Calculated properties

[HISS] Pd9In2Sn in P-3m1: unit cell volume (Z = 1) = 191.1 Å³
[r2SCAN+rVV10] C10H8N8 in P-1: unit cell volume (52 atoms) = 478.9 Å³, volume per atom = 9.210 Å³
[SCAN+rVV10] GaAl2BAs4 in R3m, #160: unit cell volume (hexagonal axes, 24 atoms) = 490.1 Å³
[PBE] Cd2SSe in P3m1, #156: unit cell volume = 110.8 Å³, number of formula units Z = 1
[PBEsol] TaTi2VSi4 in Pmm2, #25: unit cell volume (Z = 1) = 113.8 Å³
[r2SCAN] Li3In2CoO6 in C2/m, #12: unit cell volume = 239.7 Å³, number of atoms in the cell = 24
[r2SCAN] Ca2PtSi2 in C2/m, #12: unit cell volume (Z = 4) = 416.8 Å³
[r2SCAN+rVV10] C8H5NO3 in P21/c: unit cell volume = 678.0 Å³, number of formula units Z = 4